Bi2GeO5(110)/CaZrO3(100) heterojunction by r²SCAN+rVV10 with HSE06 band edges => Ev(film) - Ev(substrate) 0.73 eV
Y2Pd6Sn (P-3m1) by r²SCAN => interband ε2 at 3 eV 12, interband ε2 at 5 eV 6.0